Q: What does HSE06 hybrid DFT give for AgAlSiO4 (No. 82)?
A: The high-frequency relative permittivity is 2.72, the index of refraction is 1.65, the birefringence is 0.005, the sub-bandgap reflectance is 0.060 and the αel is 8.25 Å³ per formula unit.